According to HSE06, CdMgGe<sub>2</sub>As<sub>4</sub> (space group No. 1) has an E − E(I-4 ordering) of 0.425 meV/atom.